DFT results

* TiPd2Be (Fm-3m, #225): DFT-r2SCAN volume of the unit cell (16 atoms) 218.2 Å³
* PtAs2 (Pa-3): DFT-PBEsol volume of the unit cell (Z = 4) 214.2 Å³
* Pb6S2TeSe3 (Cm, #8): DFT-HSE06 volume of the unit cell 701.2 Å³, number of formula units Z 2
* Ba2Bi2CuMgF14 (C2/c): r2SCAN+U volume of the unit cell (Z = 4) 1210 Å³